Calculated properties

According to AMSET (on r2SCAN's bands), S₃Sb₈Se₉ (P1̄) has a mobility of electrons in the cell of 36.1 cm²/(V s) and a mobility of holes in the cell of 9.8 cm²/(V s).

According to AMSET (on r2SCAN's bands), In₂MgP₄Sn (I4̄2m) (light: sun, lifetime: 1, gap: HSE06, bands: semilocal) has a mobility of electrons in the cell of 1248.5 cm²/(V s) and a mobility of holes in the cell of 89.6 cm²/(V s).